According to r²SCAN, high-temperature monoclinic bismuth orthophosphate (evaluated at temperature T = 300 K) has a lattice component of thermal conductivity (κ_l) of 3.3 W m-1 K-1, a lattice thermal conductivity κ_l in the absence of isotopic disorder of 3.3 W m-1 K-1, a κ_lat (grain size 100 nm) of 2.5 W m-1 K-1, a lattice thermal diffusivity α_L of 1.6 mm²/s, a constant-volume volumetric heat capacity ρc_v of 2.11 MJ/(m³ K) and a heat-capacity-weighted anharmonic linewidth-to-frequency ratio in percent of 3.3. According to DD-RSH-CAM, the molybdenum interstitial in m-hafnium(IV) oxide (remark: further charges may be stable) has a ZPL (h⁺ capture at q = +2) of 3.48 eV, a d_FC (hole capture, initial charge state +2) of 1.31 eV, a mean phonon energy ħω for hole capture at q = +2 of 59 meV, a classical barrier for nonradiative hole capture in charge state +2 of 0.90 eV, a PL band maximum ħω_max for radiative capture of a VBM hole in charge state +2 of 2.17 eV and a PL band width W(300 K) for hole capture by the +2 state of 0.72 eV. At the r²SCAN level, Ru₂PdZn₉ (P4/mmm) shows a C11 of 168 GPa, a C12 of 153 GPa, a C13 of 125 GPa, a C33 of 180 GPa, a C44 of 66.2 GPa and a C66 of 95.5 GPa. At the evGW0@r2SCAN level, YGaN₂ (R-3m) shows a calculated E_g (direct) of 2.873 eV.